Simulation summary

crystal; space group; theory; remark; total magnetic moment per formula unit [μB]
Ca₂Ni₃IrAs₄; P4̄m2, no. 115; DFT-r2SCAN; -; 0.78
Ti₃O; P6₂22, no. 180; DFT-r2SCAN; -; 0.00
Na₂TiCrS₄; P2/m, no. 10; DFT-PBEsol; "doubtful; another spin order may be lower"; 2.05
Ti₂Pd₂InAl; P6̄m2, no. 187; DFT-r2SCAN; -; 0.00
Cd₂SeS; Pmc2₁, no. 26; DFT-HSE06; -; 0.00
AgH₂Cl₄; P1̄, no. 2; r²SCAN+rVV10; -; 0.00
CrSn2O6; P42/mnm; DFT-HSE06; -; 2.00
KTl2MnCl5; P4/mmm; r²SCAN+rVV10; -; 0.00
Lu3Pd2PtPb3; P-62m; DFT-r2SCAN; -; 0.00
MnFe₂In; Fm3̄m, no. 225; DFT-HSE06; not the ground state; 10.50
LiCoNi4Ga2; R-3m; DFT-PBEsol; the magnetic order is undecided; 0.00
KFe₂As₂; I4/mmm, no. 139; DFT-PBE; other calculations of this phase find no net moment; 1.70
PbZr₂GeO₈; I4̄2m, no. 121; DFT-r2SCAN; -; 0.00
Sr3Ir4Sn4; I-43m; DFT-r2SCAN; -; 0.00
CrGe2Se3; Immm; DFT (LDA); another spin order may be lower; 4.00
NaInSe₂; R3̄m, no. 166; HSEsol; -; 0.00
FeMn3Al4; P4/mmm; DFT (LDA); -; 6.90
Eu2RuH6; Fm-3m; PBEsol+SOC; -; 13.89
MgBe₁₅Te₈S₈; C2, no. 5; r²SCANh; -; 0.00
W₂Au; Cmme, no. 67; DFT-r2SCAN; -; 0.00
Heusler Pd₂HfIn; -; optB88-vdW; -; 0.00
Co₃Pd; P6̄m2, no. 187; DFT-r2SCAN; -; 5.85
Rb₃BrCl₂; P4/mmm, no. 123; r²SCAN+rVV10; -; 0.00
NpIrSn; P-62m; DFT-PBEsol; another spin order may be lower; 3.34
Bi₂ZnTiO₆; I4mm, no. 107; HSE06+D3; -; 0.00
MgZn4Se5; Imm2; DFT-r2SCAN; -; 0.00
NiIr; R3̄m, no. 166; DFT-r2SCAN; -; 0.00
CaSn₂N₂; P3̄m1, no. 164; r²SCAN+rVV10; -; 0.00
NaCo₂O₄; R3̄m, no. 166; DFT-r2SCAN; the magnetic order is undecided; 0.00
BeS; P6₃mc, no. 186; r²SCAN+rVV10; -; 0.00
YAcSe₂; R3m, no. 160; DFT-r2SCAN; -; 0.00
Ti₂AuAg; Pmm2, no. 25; DFT-r2SCAN; another spin order may be lower; 2.39